FHg (space group I4/mmm, #139) / HSE06+D3 (remark: doubtful: two programs disagree under rev-vdW-DF2) / unit cell dimension a 3.747 Å / length of lattice vector c 10.95 Å / avg. NN distance r<sub>NN</sub> 2.142 Å / shortest bond length from F to its first coordination sphere 2.142 Å / maximum distance from F to its first-shell neighbors 2.142 Å [experiment: a = 3.66, c = 10.9 Å (calomel type (D3_1))]
Hf2AgZn3 (space group Fmmm) / r2SCAN / visible light transmission (VLT) through a 10 nm film 28 % / width of the hyperbolic region 0.00 eV / mean interband ε″ (800–2500 nm) 17